r2SCAN with the RPA's correction gives a neutral O vacancy in Zr3TeO8 (space group P-1) an energy of a vacancy of O with the RPA's correction of 3.76 eV.